According to r2SCAN+rVV10, the Hf-Ta compound Hf5Ta in No. 189 has a cell volume (6 atoms) of 128.2 Å³. At the r2SCAN+rVV10 level, HgV2O6 in P-1 shows a cell volume (9 atoms) of 115.9 Å³. At the GFN1-xTB (tight binding) level, Be2TeSe in P-4m2 shows a cell volume (4 atoms) of 77.23 Å³. According to SevenNet-0 (machine-learned potential), Zr2CN in No. 166 has a cell volume (hexagonal axes) of 152.9 Å³ and a number of formula units Z of 3. At the PBEsol level, PdCo3GeSi3 in R3 shows a cell volume (hexagonal axes, 24 atoms) of 281.1 Å³ and a volume per atom of 11.71 Å³. According to r2SCAN+SOC, gold indium tin antimonide (Au2InSn2Sb) in No. 115 has a cell volume (Z = 1) of 150.9 Å³ and a volume per atom of 25.15 Å³. At the MACE-MPA-0 (machine-learned potential) level, CrRh4 in I4/m shows a cell volume (10 atoms) of 138.3 Å³ and a volume per atom of 13.83 Å³. At the r2SCAN level, strontium cadmium antimonide (SrCdSb2) in No. 129 shows a cell volume (Z = 2) of 239.5 Å³. At the r2SCAN+rVV10 level, mercury(II) hydroxide fluoride in No. 19 shows a cell volume of 199.0 Å³ and a number of atoms in the cell of 16. According to r2SCAN, the Ni-Pd-Cu compound NiPd2Cu6 in No. 12 has a cell volume of 219.1 Å³, a number of atoms in the cell of 18 and a volume per atom of 12.17 Å³. According to PET-OMAD-S+D3(BJ) (machine-learned potential), β-zirconium nitride chloride has a cell volume (hexagonal axes) of 293.6 Å³, a number of atoms in the cell of 18 and a volume per atom of 16.31 Å³. According to r2SCAN+rVV10, lanthanum iron nitride (La2FeN3) in No. 71 has a cell volume of 177.5 Å³ and a number of atoms in the cell of 12. According to MACE-MPA-0 (machine-learned potential), the Ti-Ta-Al compound Ti2TaAl3 in No. 10 has a cell volume (Z = 1) of 97.48 Å³ and a volume per atom of 16.25 Å³. At the rev-vdW-DF2 level, vanadium tin platinum sulfide (VSnPt2S8) in No. 156 shows a cell volume (12 atoms) of 231.4 Å³. At the HSE06 level, barium tantalum oxide (BaTaO3) in No. 123 shows a cell volume (5 atoms) of 67.97 Å³. According to PBEsol, ZnSiCS in No. 160 has a cell volume (hexagonal axes) of 166.4 Å³ and a number of formula units Z of 3.